triclinic GaS2 [P-1]
functional: r2SCAN+rVV10
average Ga vibrational frequency ω_av: 177 cm^-1
average S vibrational frequency ω_av: 254 cm^-1

NiAu2(NH3)2(CN)4 [C2/c]
functional: r2SCAN+rVV10
average Ni vibrational frequency ω_av: 207 cm^-1
average Au vibrational frequency ω_av: 84 cm^-1
average C vibrational frequency ω_av: 699 cm^-1
average N vibrational frequency ω_av: 570 cm^-1
average H vibrational frequency ω_av: 1706 cm^-1

pyroxene SrMnGe2O6
functional: r2SCAN+U
average Sr vibrational frequency ω_av: 138 cm^-1
average Mn vibrational frequency ω_av: 196 cm^-1
average Ge vibrational frequency ω_av: 294 cm^-1
average O vibrational frequency ω_av: 447 cm^-1

monoclinic Ba3In2(PO4)4 [P21/c]
functional: DFT-r2SCAN
average Ba vibrational frequency ω_av: 95 cm^-1
average In vibrational frequency ω_av: 174 cm^-1
average P vibrational frequency ω_av: 640 cm^-1
average O vibrational frequency ω_av: 493 cm^-1

monoclinic AgCu2PdF8 [C2/m]
functional: DFT-r2SCAN
average Ag vibrational frequency ω_av: 127 cm^-1
average Cu vibrational frequency ω_av: 208 cm^-1
average Pd vibrational frequency ω_av: 178 cm^-1
average F vibrational frequency ω_av: 260 cm^-1

SrBOF3 [P21/c]
functional: DFT-r2SCAN
average Sr vibrational frequency ω_av: 125 cm^-1
average B vibrational frequency ω_av: 888 cm^-1
average O vibrational frequency ω_av: 605 cm^-1
average F vibrational frequency ω_av: 319 cm^-1

monoclinic Cu2ZnSiTeSe3 [Cm]
functional: DFT-r2SCAN
average Cu vibrational frequency ω_av: 123 cm^-1
average Zn vibrational frequency ω_av: 134 cm^-1
average Si vibrational frequency ω_av: 334 cm^-1
average Te vibrational frequency ω_av: 124 cm^-1
average Se vibrational frequency ω_av: 159 cm^-1

hexagonal K3ScSi2O7 [P63/mmc]
functional: DFT-r2SCAN
average K vibrational frequency ω_av: 146 cm^-1
average Sc vibrational frequency ω_av: 284 cm^-1
average Si vibrational frequency ω_av: 596 cm^-1
average O vibrational frequency ω_av: 456 cm^-1

triclinic CoVO3 [P-1]
functional: r2SCAN+U
average Co vibrational frequency ω_av: 204 cm^-1
average V vibrational frequency ω_av: 313 cm^-1
average O vibrational frequency ω_av: 445 cm^-1

rhombohedral Ag2PtF6 [R-3]
functional: r2SCAN+rVV10
average Ag vibrational frequency ω_av: 82 cm^-1
average Pt vibrational frequency ω_av: 190 cm^-1
average F vibrational frequency ω_av: 318 cm^-1

Ni2MnIn [Fm-3m]
functional: DFT-r2SCAN
centroid of the phonon DOS: 166 cm^-1
Θ_D from the first moment of the phonon DOS: 318 K
vibrational zero-point energy: 30.8 meV/atom
constant-volume specific heat capacity at 298 K: 0.328 kJ/(kg K)

orthorhombic lithium orthothiostannate (Li4SnS4) [Pnma]
functional: DFT-r2SCAN
average Li vibrational frequency ω_av: 287 cm^-1
average Sn vibrational frequency ω_av: 148 cm^-1
average S vibrational frequency ω_av: 219 cm^-1